Within r²SCAN, Li₂SrTiSe₄ (I4̄2m) is found to have a cell volume (16 atoms) of 396.2 Å³.
Within MACE-MPA-0 (machine-learned potential), PtCu (Cmmm) is found to have a unit-cell volume (Z = 2) of 56.79 Å³.
aluminum niobate (I4̄m2) was studied in HSE, where its unit cell volume (12 atoms) equals 136.0 Å³.
Within r²SCAN, InGaS3 (P63/mmc) is found to have a conventional cell volume (Z = 2) of 211.5 Å³.
Sc3CuC4 (Immm) was studied in r²SCAN, where its conventional cell volume (16 atoms) equals 183.4 Å³.
Within r²SCAN, La2Fe3O6(BO3)2 (R-3) is found to have a unit cell volume (hexagonal axes) of 659.5 Å³, a number of formula units Z of 3 and a volume per atom of 11.57 Å³.
Within MS-PBEl, GaB (R3m) is found to have a unit cell volume (hexagonal axes, Z = 6) of 146.1 Å³ and a volume per atom of 12.18 Å³.
CuH₄WNTe₄ (I4̄) was studied in rev-vdW-DF2, where its cell volume V equals 452.3 Å³ and its number of atoms in the cell equals 22.
Cs3O4F (I4/mmm) was studied in SevenNet-0 (machine-learned potential), where its cell volume V (16 atoms) equals 415.2 Å³ and its volume per atom equals 25.95 Å³.
Nb₂CCl₂ (R3̄m) was studied in r2SCAN+rVV10, where its cell volume (hexagonal axes) equals 251.5 Å³, its number of atoms in the cell equals 15 and its volume per atom equals 16.77 Å³.
ordered Zr₀.₂₅Ti₀.₇₅O₂ (I4̄2d) was studied in HSE06+D3, where its cell volume (48 atoms) equals 565.4 Å³.
CuInGeS₄ (I4̄) was studied in GGA-PBEsol, where its unit cell volume equals 304.4 Å³ and its number of atoms in the cell equals 14.
Within LDA, MoTiC₂ (P3̄m1) is found to have a volume of the unit cell (Z = 1) of 40.95 Å³.
Within PBE+D3, dicalcium magnesium disilicate (P4̄2₁m) is found to have a volume of the conventional unit cell of 306.5 Å³ and a number of formula units Z of 2.
TaAuPtNi (I4̄m2) was studied in PET-OMat-S (machine-learned potential), where its cell volume V (8 atoms) equals 122.1 Å³ and its volume per atom equals 15.26 Å³.
Within GGA-PBEsol, Ba2ZrTiO6 (Fm-3m) is found to have a cell volume of 550.9 Å³ and a number of formula units Z of 4.
Within GGA-PBE, W2GeSiO8 (Pmmm) is found to have a conventional cell volume of 124.7 Å³ and a number of formula units Z of 1.
Within r²SCAN, LaMgAl (Imma) is found to have a volume of the unit cell (12 atoms) of 298.0 Å³.
Within HSE, MnCo (Pm3̄m) (remark: doubtful) is found to have a unit cell volume (Z = 1) of 28.35 Å³ and a volume per atom of 14.18 Å³.
Within GGA-PBEsol, SrCaCoMoO₆ (P4/n) is found to have a cell volume of 232.1 Å³ and a number of formula units Z of 2.
Within optB88-vdW, hafnium ditelluride (P6₃mc) is found to have a cell volume V (6 atoms) of 193.5 Å³ and a volume per atom of 32.25 Å³.
Zn₄SeS₃ (P4̄3m) was studied in AM05, where its unit-cell volume equals 164.4 Å³, its number of formula units Z equals 1 and its volume per atom equals 20.55 Å³.
Within LDA, TlSrBr₃ (R3c) is found to have a cell volume V (hexagonal axes, 30 atoms) of 1069 Å³.
SnSi₅Ge₆ (P3m1) was studied in GFN1-xTB (tight binding), where its conventional cell volume equals 284.8 Å³ and its number of formula units Z equals 1.